{"compound": "Al2NaS3I", "space_group": "No. 8", "method": "DFT (PBEsol)", "cell volume [Å³]": 366.5, "number of atoms in the cell": 14, "volume per atom [Å³]": 26.18}